At the r²SCAN level, hexagonal La2 O9 Si3 (P6_3/m) shows a vibrational entropy S_vib at T = 50 K of 21 J/(mol K), a vibrational entropy S_vib at T = 100 K of 70 J/(mol K), a vibrational entropy S_vib at T = 200 K of 169 J/(mol K), a vibrational entropy S_vib at T = 298 K of 253 J/(mol K), a vibrational entropy S_vib at T = 600 K of 445 J/(mol K) and a vibrational entropy S_vib at T = 1000 K of 609 J/(mol K).

According to r²SCAN, orthorhombic In1 O2 Sc3 (Pmmn) has an E above hull of 74 meV/atom, an E_coh per atom of 5.66 eV per atom, a total DOS at the Fermi energy of 0.32 per eV per atom, a band-structure Sommerfeld coefficient γ_band of 4.56 mJ/(mol K²) and a calculated density of 4.34 g/cc.